First-principles data

Crystal & Symmetry & Functional & Cell volume [Å³] & Number of formula units Z \\
\hline
Mg2PbS3 & P-3m1 & r²SCAN-L & 121.4 & 1 \\